Computed values

compound	space group	method	result
tetragonal Bi1 Li1 Se2	I4_1/amd	DFT-r2SCAN	unit-cell volume (Z = 4) 391.8 Å³
monoclinic tungsten(IV) oxide	-	MS2	unit-cell volume 132.5 Å³; number of atoms in the cell 12
orthorhombic Al2 Au2 Zn1	Pmmn	PET-OMat-S (machine-learned potential)	unit-cell volume 176.9 Å³; number of formula units Z 2
Hf	Fm-3m	PET-OMat-S (machine-learned potential)	unit-cell volume 89.58 Å³; number of atoms in the cell 4